formula & symmetry & case & method & remark & result & measured \\
\hline
Y12Zn6Sn & Im-3 & - & DFT (r2SCAN) & - & bare plasma frequency ω$_{pl}$ 1.42 eV; rms Fermi velocity ⟨v_F²⟩^(1/2) 1.97 ×10⁵ m/s; ρ·λ 50.4 ×10⁻¹⁶ Ω m² & - \\
actinium copper iridium oxide AcCuIrO$_{5}$ & P-1, triclinic & - & DFT (r2SCAN) & - & cell volume per atom 12.6 Å³ per atom & - \\
mercury cadmium telluride HgCdTe$_{2}$ & Cm, monoclinic & at T = 300 K & r2SCAN+rVV10 & - & median mean free path of heat carriers 14 nm; v$_{median}$ of heat-carrying phonons 1.4 km s⁻¹; median relaxation time of heat-carrying phonons 9.5 ps & - \\
Cr on GaAs(110) & - & - & r2SCAN with HSE06 band edges & this method failed a lab check: a barrier's change between two contacts on one III–V crystal; this method failed a lab check: a barrier's change between two nitrides or other such compounds on Si or Ge & n-SBH 0.22 eV; p-SBH 1.00 eV & Cr on GaAs: Schottky barrier for electrons 0.77 eV (300 K, n-type), Schottky barrier for holes 0.56 eV (p-type, I-V) \\
CaSb2F8 & C2/m & (110) surface, ending in F over F and Sb & r2SCAN+rVV10 & - & unoccupied surface-state position below the conduction band edge 0.20 eV; directionally averaged tensile surface stress 0.1 N/m & - \\
niobium(II) oxide & Pm-3m, cubic & - & DFT (r2SCAN) & - & rms Fermi velocity 6.18 10⁵ m/s & - \\
yttrium copper antimonide YCu$_{6}$Sb & P4/mmm, tetragonal & - & hybrid DFT (HSE06) & - & ΔE$_{f}$ 0.03 eV per atom & - \\
GdCo3B2 & P6/mmm & - & DFT (r2SCAN) & - & magnitude of e²qQ/h at the Co site 36.2 MHz; highest zero-field quadrupole resonance frequency of the Co nuclei 7.06 MHz; EFG V$_{zz}$ (B) -0.17 ×10²¹ V/m²; asymmetry parameter of the electric field gradient at B 0.19; magnitude of e²qQ/h at the B site 0.168 MHz; highest zero-field quadrupole resonance frequency of the B nuclei 0.084 MHz & - \\